DFT results

Within r²SCAN, Sc₆OsTe₂ (P-62m, hexagonal) is found to have a real dielectric function ε_1(633 nm) of -3.8 and an optical dielectric constant (imaginary part, 633 nm) of 14.
P-copper tungsten sulfide was studied in r2SCAN+rVV10 and r2SCAN, where its position of the strongest Raman peak equals 460 cm^-1, its area percentage of the strongest Raman peak equals 48, its scattering efficiency of the strongest Raman line equals 1900 ×10⁻⁹ per cm per sr, its Raman efficiency summed over all modes equals 4100 ×10⁻⁹ per cm per sr and its average high-frequency dielectric constant ε_∞ equals 5.81.
Within r²SCAN, HfTi₂Ni₂Pd₂As₄ (Pm, monoclinic) is found to have an E_form of -0.76 eV atom⁻¹.
Within r2SCAN+U, Li₃MnF₆ (P1, triclinic) is found to have a ρ_calc of 3.18 g/cm³ and a signed distance to the hull of all other phases (positive above) of 17 meV per atom.